{"formula": "tetragonal F4Tl2Zn", "sg": "I4/mmm, No. 139", "xc": "HSE06, of the electrons alone, at long wavelengths", "optical index n": 1.762, "refractive index anisotropy (Δn)": 0.016}
{"formula": "monoclinic LiMo4O8", "sg": "P2, No. 3", "xc": "r²SCAN+U", "largest atomic magnetic moment [Bohr magnetons]": 1.62, "magnetization [T]": 0.08}